Simulation summary

When thallium lead selenide (Tl4PbSe3) (P4/ncc) is calculated with r2SCAN+rVV10, the Se 4p orbital occupancy per atom is 4.5 and the normalized first moment of the occupied Se 4p projected density of states about the VBM is -2.38 eV.